DFT results

When lutetium dodecaboride (LuB12) in Fm-3m is calculated with PBEsol+SOC, the unit cell volume is 407.4 Å³ and the number of formula units Z is 4.
When lanthanum palladium copper silicide (La2PdCuSi4) in Amm2 is calculated with MACE-MPA-0 (machine-learned potential), the unit cell volume (16 atoms) is 309.3 Å³ and the volume per atom is 19.33 Å³.
When B2NiO16S4 in C2/c is calculated with r2SCAN+U, the unit cell volume is 1077 Å³ and the number of formula units Z is 4.
We ran r²SCAN on rubidium zinc oxide (Rb2ZnO2) in P2_1/c and found that its unit cell volume is 840.4 Å³ and its number of atoms in the cell is 40.